First-principles data

ordered Ge0.75Si0.25O2 (space group C2/m, No. 12) was studied in PET-OMat-S+D3(BJ) (machine-learned potential), where its conventional cell volume equals 219.4 Å³ and its number of atoms in the cell equals 24. Cu3AsS4 (space group P-43m) was studied in HSE, where its conventional cell volume (Z = 1) equals 147.4 Å³. half-Heusler TaCoSn (space group F-43m) was studied in PET-OMat-S (machine-learned potential), where its conventional cell volume equals 212.1 Å³ and its number of formula units Z equals 4. SnCa12Si3O4 (space group Pm, No. 6) was studied in MACE-MPA-0 (machine-learned potential) (remark: doubtful), where its conventional cell volume equals 439.4 Å³, its number of formula units Z equals 1 and its volume per atom equals 21.97 Å³. FeAg8 (space group I4/mmm, No. 139) was studied in GGA-PBEsol (remark: not the ground state), where its conventional cell volume equals 291.9 Å³ and its number of formula units Z equals 2. Within r2SCAN-L, LaRu2P2 (space group Fmmm) is found to have a conventional cell volume (20 atoms) of 358.0 Å³. Within vdW-DF-cx, PdLi2Cl6 (space group P-31m, No. 162) is found to have a conventional cell volume (9 atoms) of 196.2 Å³. C15 Co2Hf was studied in HSE, where its conventional cell volume (24 atoms) equals 357.8 Å³.